Computed values

ZnWO3F2 (Cmcm, orthorhombic) by r2SCAN -> calculated energy gap 3.90 eV
γ′-trinickel aluminide by PBEsol+DMFT -> calculated energy gap 0.00 eV; vs expt.: band gap = 0 eV (Cu3Au type, a metal, no gap)